Computed values

TiCuB (Cmcm, #63) | optB88-vdW | volume 11 Å³ per atom
FrCrV2O7 (P2/c) | r²SCAN+U | energy above hull 15 meV/atom | density 5.38 g/cm³ | formation energy with spin-orbit coupling -2.371 eV/atom
Ho2Cu2In (P4/mbm) | DFT (r2SCAN) | volume 21 Å³ per atom
KAg5F8 (P1) | DFT (r2SCAN) | mean electron mass 11.00 electron masses
AgGa3 (Pmm2, #25) | DFT (r2SCAN) | field gradient Vzz (Ag) 2.60 ×10²¹ V/m² | field gradient's asymmetry (Ag) 0.77
Ta2Nb2AuC3 (P63/mmc, #194) | DFT (r2SCAN) | bulk modulus 253 GPa
TiCu3 (Pmmn), (100) surface, ending in TiCu3 over TiCu3 | DFT (r2SCAN) | tensile surface stress averaged over directions 2.0 N/m
CuGa3P2Se2 (P-4m2, #115) | WC | mean electron mass 0.07 electron masses